When 1:2 ordered perovskite Ba3MgTa2O9 is calculated with r2SCAN (on a learned potential's structures, which DFT didn't relax again where its forces were small, with any size correction from that potential's own relaxations), the migration barrier Em for 3D O diffusion by the vacancy mechanism is 1.85 eV.